DFT results

Q: What does r2SCAN+rVV10 give for SrSnOSe [Pnma]?
A: The exfoliation energy is 22.1 meV Å⁻², the layer exfoliation energy (ΔE_exf) is 82 meV atom⁻¹ and the exfoliation energy without layer relaxation is 29.1 meV Å⁻².

Task: estimate the DFT-HSE06 result for S 2p3/2 in Ag2SiS3 [No. 14].
Answer: binding energy relative to the valence band maximum 160.86 eV

Q: What does DFT-r2SCAN give for the CaLaNiCu(110) surface [No. 38] (7.1 Å film)?
A: The D(E) averaged from about 0.2 eV below to about 0.2 eV above E_F is 0.638 states/eV per atom.

Task: estimate the DFT-r2SCAN result for W4AuSnC2 [No. 187].
Answer: ΔH_f 0.27 eV per atom

Task: estimate the r2SCAN+rVV10 result for CsTbZnSe3 [No. 63] (at 600 K).
Answer: median heat-carrier speed in the most thermally conductive direction 1.3 km/s and τ_median of heat carriers along the axis of largest κ 4.2 ps

Task: estimate the r2SCAN+rVV10 result for CsTbS2 [No. 166] (remark: 4f levels left out).
Answer: energy above the hull (EAH) 0.0 meV atom⁻¹ and mass per unit volume 5.13 g/cm^3

Task: estimate the AM05 result for HfWO5 [No. 12] (remark: doubtful).
Answer: electron effective mass 1.26 mₑ

Task: estimate the DFT-r2SCAN result for BiRuO4 [C2/c] (at 300 K).
Answer: phonon frequency below which 50% of the heat is carried for a grain size of 100 nm 76 cm^-1 and phonon frequency below which 90% of the heat is carried for a grain size of 100 nm 290 cm^-1

Q: What does DFT-r2SCAN give for C54 TiGe2 [No. 70]?
A: The electron–phonon mass-enhancement parameter λ is 0.30, the proportion of the total e-ph coupling strength λ carried by the three lowest-lying branches is 21 %, the T_c is 0.00 K, the anisotropic superconducting transition temperature is 0.00 K, the Sommerfeld constant γ including the electron-phonon factor (1 + λ) is 3.0 mJ/(K² mol of formula units) and the sum of the spin-up and spin-down DOS at the Fermi energy is 0.32 per eV per atom.

Task: estimate the r2SCAN+U result for LiVO2 [C2/m] (at 300 K).
Answer: median mean free path of heat-carrying phonons 13 nm, median heat-carrier speed 4.4 km/s and median lifetime of the phonons responsible for heat conduction 2.9 ps

Task: estimate the r2SCAN and HSE06 result for Li2MnSnS4 [No. 33].
Answer: 44 component of the elastic stiffness tensor in Voigt notation 15.6 GPa, 55 component of the elastic stiffness tensor in Voigt notation 14.1 GPa and 66 component of the elastic stiffness tensor in Voigt notation 17.0 GPa

Q: What does DFT-r2SCAN give for Na2Ca3Al2F14 [No. 199]?
A: The density-of-states mass of conduction electrons is 0.59 mₑ, the CB effective density of states at 300 K is 1.1e+19 cm^-3, the E_CB2 − E_CB1 is 1.74 eV, the effective hole mass for density of states calculations is 28 mₑ, the valence band effective density of states N_v at 300 K is 3.8e+21 cm^-3 and the energy offset between the first and second valence bands is 0.00 eV.

Task: estimate the DFT-r2SCAN result for HfO(OH)2 [No. 14].
Answer: shear elastic modulus 58 GPa and tensile modulus 142 GPa

Task: estimate the r2SCAN+D3(BJ) result for LiSc2BiO6 [R3] (R3 order with 100% unlike pairs).
Answer: average volume per atom 12.0 Å³ per atom

Q: What does an optimally tuned hybrid with spin-orbit coupling give for 4H-ZnS [P63mc]?
A: The calculated band gap E_g is 4.05 eV.
As measured, it has a band gap of 3.85 eV (4H).

Task: estimate the DFT-r2SCAN result for Rb3Sc(PO4)2 [No. 164].
Answer: energy offset between the first and second valence bands 0.00 eV